We ran B3LYP on PtAu₁₈Al₁₈S₃₅ (P3m1) and found that its net magnetic moment is 0.0 μB/atom.
When C₈H₂₀BiCuI₅N (P1̄) is calculated with r2SCAN meta-GGA, the r2SCAN gap without the coupling is 2.13 eV.